Simulation summary

ordered Sr0.5Ca0.5Cu2 in Imm2 by DFT (PBEsol) → magnetic moment 0.00 μB/atom
Pb3TeO6 in R-3 by DFT (r2SCAN) → CBM effective mass 1.00 m_0
Ga3BN2Sb2 in Pm by MACE-MPA-0 (machine-learned potential) (remark: doubtful: it includes the strain energy of another functional's geometry) → E_form -0.11 eV/atom
Fe5Sn in C2/m by DFT (r2SCAN) → on-site magnetic moment m_Sn -0.08 μ_B
CaPt5As2 in Immm by DFT (r2SCAN) → absorptive part ε_2 of the interband dielectric function averaged from 800 to 2500 nm 35
CuGa3As2Te2 in P-4m2, C_As defect, in the growth that favours it most by r2SCAN+rVV10 with HSE06 band edges → defect formation enthalpy with the Fermi energy at midgap 1.77 eV
BaIrZnGa2 in P4/mmm by DFT (r2SCAN) → ħω_p (intraband, unscreened) 2.92 eV, lowest plasmon energy 0.67 eV, interband transition threshold 0.65 eV, width of the transparency window above the plasmon 0.00 eV, fraction of incident sunlight absorbed by an opaque specimen 59 %, T_lum (film thickness 10 nm) 28 %
K2ThSeS2 in C2/m, Ba_K defect, site 2d at 0 0.5 0.5, in the growth that favours it most by r2SCAN+rVV10 with HSE06 band edges (remark: further charges may be stable) → defect formation enthalpy with the Fermi energy at midgap -0.63 eV